Sn2Ge6Se3STe4 in Pm; r²SCAN (remark: doubtful: it includes the strain energy of another functional's geometry); heat of formation -0.1 eV per atom
KMnBrCl2 in P4/mmm; r2SCAN+U+rVV10; heat of formation -1.8 eV per atom
Y2FeIr4B4 in Fmmm; r²SCAN; heat of formation -0.7 eV per atom
CuFeV4O12 in C2; r2SCAN+U; heat of formation -2.1 eV per atom